DFT results

Calculations on C4 Sc3 (#83) with a learned potential, harmonic, on a structure that the potential relaxed and DFT didn't yield an upper edge divided by lower edge of the lowest-frequency gap in the phonon spectrum computed with a machine-learning force field (1 without a gap) of 1.03, a ZPE (MLIP) of 82.5 meV per atom and a vibrational entropy at 298 K from a machine-learning potential of 112.0 J/(mol K).